Simulation summary

CdGeTe2 [No. 140] by rev-vdW-DF2 -> unit cell volume (Z = 4) 448.3 Å³